{"compound": "Pd3Mo", "space_group": "I4/mmm", "method": "r2SCAN", "interband ε_2 at 3 eV": 23, "interband ε_2 at 5 eV": 5.7}
{"compound": "Pt4La2GeP3", "space_group": "P-4m2", "method": "r2SCAN", "interband ε_2 at 0.5 eV": 34, "interband ε_2 at 0.75 eV": 29, "interband ε_2 at 1 eV": 22, "interband ε_2 at 1.25 eV": 18, "interband ε_2 at 1.5 eV": 14, "interband ε_2 at 2 eV": 14}
{"compound": "Sc6ZnS4", "space_group": "Cmcm", "method": "r2SCAN", "interband ε_2 at 0.5 eV": 62, "interband ε_2 at 0.75 eV": 40, "interband ε_2 at 1 eV": 29, "interband ε_2 at 1.25 eV": 22, "interband ε_2 at 1.5 eV": 20, "interband ε_2 at 2 eV": 9.9}
{"compound": "AlTa2C MAX phase", "method": "r2SCAN", "interband ε_2 at 3 eV": 15, "interband ε_2 at 5 eV": 8.8}